rubidium lanthanum cerium selenide Rb4La3CeSe8 in R-3m, #166
functional: r2SCAN+rVV10
in-plane (ab) electron effective mass: 11 m0
effective electron mass in the c direction: 44 m0

CuPO3F in P-1
functional: r2SCAN
electron effective mass at 5° from the a axis: 22 m0
electron effective mass along a direction 7° from the reciprocal axis c*: 31 m0

PbMnH$_{2}$Cl$_{8}$ in C2/m
functional: r2SCAN+U+rVV10
electron effective mass at 5° from [10$\bar{1}$]: 39 m0

HgMnBr$_{3}$ in C2/m
functional: r2SCAN+U+rVV10
electron effective mass at 14° from the a axis: 0.64 m0
m$_{e}$*[010]: 2.0 m0
electron effective mass along a direction 14° from the reciprocal axis c*: 8.0 m0